Computed values

[r2SCAN+rVV10 and r2SCAN] trigonal HgGeSe (P3m1): average high-frequency dielectric constant ε∞ = 10.89
[r2SCAN] trigonal InAgP₂Se₆ (P3̄1c): average high-frequency dielectric constant ε∞ = 7.90, isotropic average of the static dielectric tensor = 12.8, average polar optical phonon energy ħω_po = 18 meV, mean phonon energy = 21 meV